First-principles data

Compound; Symmetry; System; Theory; Remark; Result
melt-quenched amorphous Ga–Si–Te (30 at.% Ga, 11 at.% Si and 59 at.% Te); -; -; r2SCAN+rVV10; a learned potential made the glass; "high-frequency dielectric constant 9.78; static dielectric constant κ 13.7"
In2Al3P2As3; R3m; -; HSE06; -; computed minimum direct energy gap 1.666 eV
K2NiF4-type Ca2GeO4; #139; Ge 3d5/2 core level; HSE06; -; BE relative to the VBM 28.54 eV
CdSeO4·H2O; P21/c; -; r²SCAN; -; "conduction-band effective mass 13° off the bc-plane normal 0.42 m0; b-axis electron effective mass 0.43 m0; m_e* (13° from [001]) 0.49 m0"
Mg3PdGa12; #123; -; r²SCAN; -; "reflectance at 450 nm 83 %; reflectance at 550 nm 84 %; reflectance at 633 nm 86 %; reflectance at 650 nm 87 %"
Cr4TlGa; #129; -; PET-OMat-S (machine-learned potential); "doubtful: it relaxed to a cell whose proportions differ from the given one's by over 8%; without LO-TO splitting"; maximum zone-center phonon frequency (no LO-TO splitting) 253 cm^-1
YGaAl; P63/mmc; -; PBEsol; -; formation enthalpy -0.63 eV per atom
KNd2NbO6; #12; -; r²SCAN; -; "average phonon frequency of the K atoms 151 cm^-1; average phonon frequency of the Nd atoms 141 cm^-1; average phonon frequency of the Nb atoms 274 cm^-1; average phonon frequency of the O atoms 407 cm^-1"
Cu2ZrTe3; C2/m; -; r2SCAN+SOC; The undoped crystal's own electrons and holes change the coefficient by 10 μV/K or more up to 10¹⁹ per cm³ at 300 K, up to 10²⁰ at 600 K and up to 10²⁰ at 900 K, and the second set's often at heavier doping and lower temperature too. Those values, of which some even have their sign reversed, hang on the overlap, and on giving electrons and holes the same relaxation time. r2SCAN can close a real gap. HSE06 gives these bands a gap of 0.19 eV; "zero-doping Seebeck coefficient at 300 K in the third most conductive principal direction 6 μV/K; zero-doping Seebeck coefficient at 600 K in the third most conductive principal direction 41 μV/K; zero-doping Seebeck coefficient at 900 K in the third most conductive principal direction 52 μV/K"
Ga4Al3N7; #160; -; PBEsol; -; harmonic mean of the directional hole effective masses 0.760 m0
TiSi2C3; #156; +0.5% biaxial strain in the (10-10) plane; r²SCAN; -; "lowest q = 0 optical phonon frequency ν_opt (minus sign if imaginary) 141.4 cm^-1; mean phonon thermal conductivity κ_ph at a temperature of 300 K 131.4 W/(m K); lattice thermal conductivity perpendicular to the c axis at 300 K 165.2 W/(m K); κ_L,c(300 K) 63.91 W/(m K); Tr(κ_L)/3 at 300 K with zero isotopic mass variance 149.4 W/(m K)"
Tl2LaBr5; #62; (001) facet; r2SCAN+rVV10; -; E_surf 0.28 J/m^2